Computed values

Compound	Space group	Method	Result
KRhAs	P4/nmm	DFT-r2SCAN	λ⟨ω²⟩ (r2SCAN, with any SOC correction) 98 meV²; logarithmic moment ω_log of the Eliashberg spectral function at the r2SCAN level, after any spin-orbit correction 13.9 meV
ScZrRu2	Fm-3m	DFT-r2SCAN	λ⟨ω²⟩ (r2SCAN, with any SOC correction) 67 meV²; logarithmic average phonon frequency ω_log 18.8 meV